## LaPtPdIn2 [P4/nmm]
PET-OMat-S (machine-learned potential) results
unit cell volume (Z = 2): 231.2 Å³

## rhombohedral Sc2 Se1 Te1 [#166]
DFT-HSE06 results
unit cell volume (hexagonal axes, 12 atoms): 270.7 Å³

## tetragonal Fe<sub>4</sub>Co<sub>5</sub> intermetallic [#139]
PET-OMat-S (machine-learned potential) results
unit cell volume (Z = 2): 205.0 Å³
volume per atom: 11.39 Å³

## rhombohedral C1 Nb2 O1 [#166]
DFT-PBE results
unit cell volume (hexagonal axes): 138.8 Å³
number of atoms in the cell: 12

## hexagonal yttrium silver germanide YAgGe [#186]
DFT-PBEsol results
unit cell volume: 122.2 Å³
number of atoms in the cell: 6

## Ca2ZnNSb [P21/m]
optB88-vdW results
unit cell volume (Z = 2): 220.2 Å³

## cubic manganese zinc sulfide Mn<sub>3</sub>ZnS<sub>4</sub> [#221]
PET-OMat-S (machine-learned potential) results
unit cell volume (Z = 1): 134.8 Å³

## Sr5V3O13 [P-6]
r2SCAN+U results
unit cell volume (42 atoms): 654.4 Å³

## ScCu2InO4 [C2/m]
DFT (LDA) results
unit cell volume (16 atoms): 204.8 Å³

## ScTaAg8 [P4/m]
MACE-MPA-0 (machine-learned potential) results
unit cell volume (10 atoms): 179.0 Å³
volume per atom: 17.90 Å³

## InB3N4 [P-4m2]
DFT-r2SCAN results
unit cell volume: 62.17 Å³
number of atoms in the cell: 8

## cubic niobium cobalt germanide NbCoGe [#216]
DFT-r2SCAN results
unit cell volume (12 atoms): 182.3 Å³

## rhombohedral Al5 As1 P2 Sb2 [#160]
DFT-PBEsol results
unit cell volume (hexagonal axes): 728.6 Å³
number of formula units Z: 3

## BaCa3Ag2 [P4mm]
PET-OMAD-S (machine-learned potential) results
unit cell volume: 192.2 Å³
number of formula units Z: 1

## orthorhombic As1 P1 Ta1 V1 [#44]
DFT-PBE results
unit cell volume (Z = 2): 125.4 Å³
volume per atom: 15.68 Å³

## orthorhombic praseodymium ruthenium germanide PrRuGe<sub>2</sub> [#63]
DFT-r2SCAN results
unit cell volume: 326.4 Å³
number of atoms in the cell: 16

## Nb3Zr3GeSi2 [P-62m]
DFT-HSE06 results
unit cell volume: 163.5 Å³
number of formula units Z: 1
volume per atom: 18.16 Å³

## hexagonal copper indium gallium oxide Cu<sub>2</sub>InGaO<sub>4</sub> [#187]
MACE-MPA-0 (machine-learned potential) results
unit cell volume: 207.2 Å³
number of atoms in the cell: 16

## tetragonal SrCa<sub>2</sub>Cd<sub>2</sub> intermetallic [#127]
DFT-r2SCAN results
unit cell volume: 337.3 Å³
number of formula units Z: 2
volume per atom: 33.73 Å³

## cubic magnesium tantalum oxide Mg<sub>2</sub>Ta<sub>2</sub>O<sub>7</sub> [#227]
vdW-DF2 results
unit cell volume: 1125 Å³
number of atoms in the cell: 88

## orthorhombic Ba1 Cu2 Si1 Te4 [#23]
PET-OMat-S (machine-learned potential) results
unit cell volume: 510.5 Å³
number of atoms in the cell: 16

## RhPd2Bi4 [C2/m]
DFT-r2SCAN results
unit cell volume: 335.6 Å³
number of atoms in the cell: 14

## Ca4SnGeSe6 [C2/m]
DFT-HSE06 results
unit cell volume: 623.0 Å³
number of atoms in the cell: 24
volume per atom: 25.96 Å³

## triclinic hafnium sulfide Hf<sub>7</sub>S<sub>12</sub> [#2]
DFT-r2SCAN results
unit cell volume: 809.8 Å³
number of formula units Z: 2
volume per atom: 21.31 Å³

## rhombohedral cadmium zinc sulfide CdZnS<sub>2</sub> [#160]
PBEsol+U results
unit cell volume (hexagonal axes): 263.4 Å³
number of atoms in the cell: 12
volume per atom: 21.95 Å³

## monoclinic I1 N1 Sn2 [#15]
r2SCAN+rVV10 results
unit cell volume: 433.0 Å³
number of atoms in the cell: 16

## trigonal platinum nickel silicide Pt<sub>2</sub>NiSi<sub>6</sub> [#164]
DFT-HSE06 results
unit cell volume (9 atoms): 134.6 Å³

## monoclinic Cd1 In4 Sb4 Se1 [#8]
DFT-r2SCAN results
unit cell volume (20 atoms): 679.8 Å³

## cubic Cu6 Fe1 Ge1 Se8 [#216]
DFT-r2SCAN results
unit cell volume (64 atoms): 1335 Å³

## Ga4C [P-43m]
MS2 results
unit cell volume (5 atoms): 79.37 Å³
volume per atom: 15.87 Å³

## tetragonal ScCu<sub>2</sub> intermetallic [#139]
HSEsol results
unit cell volume (6 atoms): 88.14 Å³

## RbCuPdSe5 [P21/m]
r2SCAN+rVV10 results
unit cell volume (16 atoms): 400.5 Å³
volume per atom: 25.03 Å³